Simulation summary

r2SCAN meta-GGA run on Sc8Te in P-62m finished: combined compliance S11 + S12 (0 K) = 7.79 1/TPa, elastic compliance constant s13 at T = 0 K = -2.16 1/TPa, elastic compliance constant s33 at T = 0 K = 9.96 1/TPa
r²SCAN+rVV10 run on YBi2Cu2O4Se2 in I4/mmm finished: combined compliance S11 + S12 (0 K) = 4.81 1/TPa, elastic compliance constant s13 at T = 0 K = -2.04 1/TPa, elastic compliance constant s33 at T = 0 K = 12.8 1/TPa
r2SCAN meta-GGA run on Co2AlSi2 in P-3m1 finished: combined compliance S11 + S12 (0 K) = 2.67 1/TPa, elastic compliance constant s13 at T = 0 K = -0.68 1/TPa, elastic compliance constant s33 at T = 0 K = 2.65 1/TPa
r²SCAN+rVV10 run on Cd2TeSe in P-4m2 finished: combined compliance S11 + S12 (0 K) = 25.5 1/TPa, elastic compliance constant s13 at T = 0 K = -18.8 1/TPa, elastic compliance constant s33 at T = 0 K = 45.3 1/TPa
r2SCAN meta-GGA run on MgTa2O6 in P42/mnm finished: combined compliance S11 + S12 (0 K) = 2.86 1/TPa, elastic compliance constant s13 at T = 0 K = -0.85 1/TPa, elastic compliance constant s33 at T = 0 K = 2.96 1/TPa
r²SCAN+rVV10 run on 1T-HfSe2 in P-3m1 finished: combined compliance S11 + S12 (0 K) = 6.82 1/TPa, elastic compliance constant s13 at T = 0 K = -1.57 1/TPa, elastic compliance constant s33 at T = 0 K = 28.6 1/TPa